r2SCAN+U gives Mn4B2S6O25 (space group P-3) an electron band mass of 39.00 m0.
GGA-PBEsol predicts that Ca2GeS3 (space group P-3m1) has an electron band mass of 0.33 m0.
r²SCAN predicts that Hf2Pt2InBi (space group I-42d) has an electron band mass of 0.74 m0.
r²SCAN gives Pb4CdTe5 (space group R-3m) an electron band mass of 0.15 m0.